PET-MAD-S 1.6 (machine-learned potential) run on ScPtIn (P-62m) finished: E_f = -1.03 eV per atom